| crystal | space group | method | hole polaron level above the VBM [eV] | E_ST(h⁺) [eV] |
|---|---|---|---|---|
| lithium hexahydroaluminate | R-3, No. 148 | r2SCAN | 0.90 | 0.353 |